Simulation summary

We ran PBEsol on MoWNb (Cmme) (at 16 GPa) and found that its volume per atom is 15.2 Å^3/atom.
When filled skutterudite Fe4SmP12 is calculated with r²SCAN, the volume per atom is 13.8 Å^3/atom.
When NpOF4 (I4/m) is calculated with r²SCAN+rVV10, the theoretical lowest direct bandgap is 2.02 eV and the theoretical fundamental gap including spin–orbit effects is 1.66 eV.
We ran r²SCAN on CuPt4Fe3 (P4/mmm) and found that its magnetic moment is 1.37 Bohr magnetons per atom.
We ran r²SCAN+rVV10 on AgLaSrSe3 (Cmcm) and found that its band gap pressure coefficient is -22.5 meV/GPa, its theoretical band-gap deformation potential dE_g/d ln V is 1.04 eV, its theoretical derivative of the smallest direct gap with respect to ln V is 0.32 eV and its hydrostatic bulk modulus is 46.1 GPa.
When the (230) surface of Na2CdSnS4 (Pmn21) is calculated with r²SCAN+rVV10, the specific surface energy is 0.33 J/m².
We ran r²SCAN on Zr2Cu5Zn12 (R-3m) and found that its CIELAB lightness L* is 78, its a* is 1, its b* (CIELAB color) is 12 and its chroma C* is 12.
We ran PBEsol on RbAsCl3F (P1) (-4.5% biaxial strain in the (001) plane, other dimensions held) and found that its minimum optical phonon frequency ω_min at the Γ point (imaginary modes negative) is 58.55 cm⁻¹, its ⟨ε_∞⟩ is 2.991 and its zero-frequency electronic refractive index (directional average) is 1.729.
We ran r²SCAN+rVV10 with HSE06 band edges on a gallium vacancy defect in Ga2TeS4 (I4/m) (in the growth that favours it most) (remark: further charges may be stable) and found that its formation energy at the VBM for charge state +2 is 1.92 eV, its formation energy at the VBM for charge state 0 is 2.19 eV, its formation energy at the VBM for charge state -1 is 2.50 eV, its formation energy at the VBM for charge state -2 is 2.98 eV and its formation energy at the VBM for charge state -3 is 3.81 eV.
We ran PBEsol+DMFT on CrAu2O2 (P-3m1) and found that its max. long-lived d moment (PM state) is 2.834 Bohr magnetons and its maximum instantaneous local moment of a d shell is 3.009 Bohr magnetons.
When InMnF3 (Pm-3m) is calculated with r²SCAN+U, the electric field gradient V_zz at Mn is 0.00 ×10²¹ V/m², the electric field gradient V_zz at In is 0.00 ×10²¹ V/m², the electric field gradient V_zz at F is 5.54 ×10²¹ V/m² and the asymmetry parameter η of the F EFG tensor is 0.00.
When V4CaO10 (Pmm2) is calculated with r²SCAN+U, the electron DOS mass m_de is 7.9 m0, the effective density of states in the conduction band at room temperature is 5.6e+20 cm⁻³, the ΔE to next CB (same spin) is 0.42 eV, the valence-band hole effective mass is 10 m0, the density-of-states mass m_d* for holes is 9.1 m0 and the effective density of states at the valence band edge at room temperature is 6.9e+20 cm⁻³.
We ran HSE06 on a pair made of substitutional yttrium on the calcium site and substitutional sodium on the calcium site in cubic CaF2 (remark: the host may rearrange around Na_Ca–Y_Ca(-2); the host may rearrange around Y_Ca(-1)) and found that its E_b for (Na_{Ca}-Y_{Ca})[-2] formed from Na_{Ca}[-1] + Y_{Ca}[-1] (> 0 is attractive) is -0.30 eV.
We ran r²SCAN on Pb2SrO2Se (P21/m) (at 600 K) and found that its median velocity of phonons carrying heat along the best-conducting direction is 1.5 km s⁻¹ and its median phonon lifetime (heat-carrying modes, κ_max direction) is 1.4 ps.
When CdMgCu2O4 (C2/m) is calculated with r²SCAN, the G-modulus is 58 GPa and the Young's modulus E is 152 GPa.
When Zr11Ni4Zn9 (Cmmm) is calculated with r²SCAN, the nearest-neighbour Zr–Ni distance is 2.57 Å, the shortest Zn–Zn bond length is 2.69 Å, the nearest-neighbour Ni–Zn distance is 2.70 Å and the nearest-neighbour Zr–Zn distance is 2.84 Å.